Computed values

Crystal, Space group, Functional, Result
NaTi(HPO4)(PO4), Pc, r2SCAN+U, cell volume V 291.7 Å³; number of atoms in the cell 26
hexagonal Al1 Ru9, P-6m2, SevenNet-0 (machine-learned potential), cell volume V 140.1 Å³; number of formula units Z 1